Al3NPAs in P3m1 by HSE06 → volume of the conventional unit cell (Z = 2) 210.6 Å³
BaAcTcN4 in #11 by r2SCAN → conventional cell volume 269.8 Å³, number of atoms in the cell 14
CoAuCu in #156 by EAM (force field) → unit-cell volume (Z = 1) 40.80 Å³, volume per atom 13.60 Å³
Cu7Sn in #225 by PBEsol → conventional cell volume (32 atoms) 403.1 Å³, volume per atom 12.60 Å³